crystal	symmetry	system	theory	remark	result
magnesium beryllium tin arsenide MgBeSn2As4	No. 82	-	r²SCAN+rVV10	-	calculated minimum direct energy gap 0.92 eV
Ti4Ta4SiGe3	Amm2	-	rMS-RPBEl	-	calculated Eg 0.00 eV
intermetallic Ca5Ag3(001) surface	No. 140	terminated by half a plane of Ag, with 2 Ca beneath	DFT-r2SCAN	-	displacement of surface silver atoms away from the middle of the slab -0.66 Å
Ag2H2F5	No. 12	-	r²SCAN shifted to the HSE06 gap	-	principal refractive index at 589 nm (axis inclined 39° to c) 0.05; refractive index n at 47° from [100] (λ = 589 nm) 1.10; RI at 589 nm (along b) 1.20
Na4PoS	I41/amd	-	r²SCAN+rVV10	-	convex hull distance ΔE_hull 35 meV per atom; atomisation energy per atom 2.75 eV/atom; volumetric mass density 3.30 g/cm3; energy of formation including the spin-orbit interaction -1.036 eV/atom
lithium bromide LiBr	No. 186	at 3 gigapascals	DFT-PBEsol	-	hole eff. mass (directional harmonic avg.) 0.914 m_e
Cu2SiS3	No. 36	Si antisite on the S site, on the 4a site, fractional coordinates 0, 0.34, 0.84	DFT-HSE06	further charges may be stable	emission FWHM at room temperature for electron capture in charge state 0 0.24 eV
InPu2F8	Cm	-	DFT-r2SCAN	-	calculated width of the forbidden gap in the insulating spin sub-band 2.96 eV
Ba2GeSi2	C2/m	-	DFT-r2SCAN	-	density of states at the Fermi level 0.39 per eV per atom
K2CdSnS4	C2	+0.8% uniaxial strain along [010]	TASK	-	calculated min. direct gap 3.303 eV
strontium scandium tantalum oxide Sr2ScTaO6	No. 123	-	DFT-HSE06	-	calculated Eg 4.57 eV
bismuth gallium chromium oxide Bi2Ga2Cr2O9	No. 55	-	r²SCAN+U	-	electron effective mass m* 0.68 m_e
RbAlP2O7	No. 2	-	DFT-r2SCAN	-	mh* (8° from b) 2.6 m_e; hole effective mass at 16° from [111] 4.6 m_e; hole effective mass at 23° from [10−1] 33 m_e
intermetallic Ba5Sr3Au2	No. 72	-	DFT-r2SCAN	-	calculated Eg 0.00 eV
holmium nickel carbide HoNiC2	No. 38	-	DFT-r2SCAN	-	main component Vzz of the EFG tensor at Ni -0.85 ×10²¹ V/m²; EFG asymmetry parameter η at the Ni site 0.49; magnitude of CQ(Ni) 3.32 MHz; highest pure quadrupole resonance frequency of nickel 1.73 MHz; main component Vzz of the EFG tensor at C -2.75 ×10²¹ V/m²; EFG asymmetry parameter η at the C site 0.26
CuAgHgGeS4	No. 82	-	DFT (LDA)	-	cell volume per atom 20.3 Å^3/atom